First-principles data

At the r²SCAN level, Li7 Sb1 Se2 [I4/mmm, #139] shows a D_calc of 3.05 g/cc, a ΔE vs. competing phases of 28 meV per atom and an E_coh per atom of 2.99 eV atom⁻¹.
According to r2SCAN+U, alluaudite Na2MnFe2(PO4)3 has a D_calc of 3.72 g/cc and a ΔE vs. competing phases of -3 meV per atom.
According to r²SCAN, Al2 As1 Au5 Sr1 [Pmmn, #59] has a D_calc of 11.31 g/cc, a ΔE vs. competing phases of 52 meV per atom, an E_coh per atom of 3.74 eV atom⁻¹ and a density of states at the Fermi level of 0.20 per eV per atom.
According to HSE, Mg23 O24 Sr1 [Cmmm, #65] has a D_calc of 3.70 g/cc and a ΔE vs. competing phases of 55 meV per atom.